r2SCAN+rVV10 run on Rb2SiCl5F (I4mm) finished: mean Bader charge on rubidium atoms = 0.88 e, mean Bader charge on silicon atoms = 3.00 e, mean Bader charge on chlorine atoms = -0.77 e, mean Bader charge on fluorine atoms = -0.89 e
r2SCAN+U+rVV10 run on VN2O7 (P21/c), treated as non-magnetic finished: volume = 12.9 Å^3/atom
r2SCAN with hybrid band edges run on Tm0.9Ba0.1O1.45/4H-SiC stack (remark: a learned potential made the glass; this method failed a lab check: barrier for electrons; 4f levels left out) finished: conduction band discontinuity (barrier for electrons) = 0.057 eV
r²SCAN run on ordered Mg0.25Cd0.75O(100) surface (P-43m), terminated by a half-occupied layer of Cd, with 2 O beneath finished: shift of the outer Cd atoms toward the vacuum, relative to the slab midplane = -0.70 Å
r2SCAN+U+rVV10 run on MoVO5 (P1) finished: conduction-band density-of-states effective mass = 3.5 mₑ, effective density of states for electrons at T = 300 K = 1.6e+20 cm^-3, gap to the next-higher conduction band in the same spin channel = 0.12 eV, ΔE from CBM to opposite-spin CBM = 0.14 eV, effective mass of holes = 17 mₑ, effective hole mass for density of states calculations = 9.4 mₑ
PBEsol + SOC run on W2C (P-31m) finished: free-carrier plasma frequency = 4.5 eV, ⟨v_F²⟩^(1/2) = 0.41 ×10⁶ m/s, ħω_ln = 17 meV, λ-weighted rms phonon frequency √⟨ω²⟩ = 32 meV, product λ⟨ω²⟩ of electron-phonon coupling strength and mean-square phonon energy = 940 meV², phonon energy at which the cumulative electron-phonon coupling λ(ω) reaches half its total = 15 meV
r²SCAN run on IrRu3Sc4 (I4/mmm) finished: occupation n_3d per Sc atom = 1.8, EF-referenced center of mass of the occupied Sc 3d partial DOS = -1.96 eV, occupation n_4d per Ru atom = 7.6, EF-referenced center of mass of the occupied Ru 4d partial DOS = -1.65 eV, occupation n_5d per Ir atom = 8.1, EF-referenced center of mass of the occupied Ir 5d partial DOS = -2.56 eV
r²SCAN run on Sc5O6 (C2/m), (131) surface finished: E_surf = 1.15 J m-2
r²SCAN run on half-Heusler MgNiSb (F-43m), (111) surface, no spin finished: E_surf = 1.09 J m-2
r²SCAN run on CuNi4Hf (F-43m) finished: C11 = 310 GPa, C12 = 148 GPa, C44 = 104 GPa
MACE-MPA-0 (machine-learned potential) run on GaZn2Ag4Mg (P4/mmm) (remark: doubtful: it relaxed to a cell whose proportions differ from the given one's by over 8%) finished: volume = 16.9 Å^3/atom
r²SCAN run on hR24-WB3, neutral V_B center, B-rich limit finished: energy of formation with atoms fixed at their unrelaxed positions = 2.46 eV, change in net magnetisation = 0.0 μB
r²SCAN run on ZnNbTi2C (P4/mmm) finished: d ln μ/d ln V of the magnetic moment μ = 2.11, B = 171 GPa
r2SCAN with HSE06 band edges run on ordered GaAs0.875P0.125 (F-43m), P_i center finished: spectral width of the emission at T = 300 K (h⁺ capture, initial q = -1) = 0.27 eV
r²SCAN run on L12 Al3Sc, dilute-limit Hf incorporation (remark: it replaces Sc; with a chemical potential of -1.92 eV for the replaced atom) finished: dissolution energy from the elemental solute = -1.76 eV
r2SCAN with HSE06 band edges run on MgBaAsF (P4/nmm), V_Mg center, optimal growth conditions for forming the defect (remark: further charges may be stable) finished: formation energy at the VBM for charge state +2 = 1.62 eV, formation energy at the VBM for charge state 0 = 2.44 eV, formation energy at the VBM for charge state -1 = 2.64 eV, formation energy at the VBM for charge state -2 = 3.39 eV